compound  space group  theory  result
PtCaTe  F-43m  r2SCAN+rVV10  conventional cell volume (12 atoms) 287.9 Å³; volume per atom 23.99 Å³
Al5W  P6322  EAM (force field)  unit-cell volume (12 atoms) 202.6 Å³